DFT results

Calculations on Zr6Si2P [P-62m] (on the lattice of Zr6Al2P) with DFT-r2SCAN yield a mean nearest-neighbour distance of 2.814 Å and a mean distance between the silicon site and the 9 closest atoms of 2.927 Å. With DFT-HSE06, we obtain for the YSeF (10-10) surface [P63/mmc] (3.5 Å film) a mean nearest-neighbour distance of 2.395 Å, a film thickness measured between the outermost atomic centers of 3.196 Å and a smallest interatomic separation of 1.967 Å. With DFT-PBEsol, we obtain for B2 MnPd [Pm-3m] (+2.4% biaxial strain in the (001) plane, other dimensions held) (remark: not the ground state) a mean nearest-neighbour distance of 2.701 Å, a minimum distance from Mn to its nearest neighbors of 2.701 Å and a longest center-to-vertex distance in the Mn coordination polyhedron of 2.701 Å. Calculations on La3Bi2Se [Immm] (on the lattice of La3Bi2Te) with DFT-r2SCAN yield a mean nearest-neighbour distance of 3.270 Å and a mean distance between the selenium site and the 6 closest atoms of 3.259 Å. With DFT-HSE06, we obtain for Rb3ClBr2 [P-3m1] (on the lattice of Cs3ClBr2) a mean nearest-neighbour distance of 3.608 Å and a mean distance between the rubidium site and the 6 closest atoms of 3.624 Å. Calculations on Ag4Al [R-3m] (on the lattice of Ag4Sn) with DFT-PBEsol yield a mean nearest-neighbour distance of 2.876 Å and a mean distance between the aluminum site and the 12 closest atoms of 2.918 Å. With DFT-r2SCAN, we obtain for the Sc4BBr3Cl2 (010) surface [C2/m] (3.6 Å film) a mean nearest-neighbour distance of 2.433 Å, a film thickness measured between the outermost atomic centers of 3.724 Å and a smallest interatomic separation of 2.218 Å.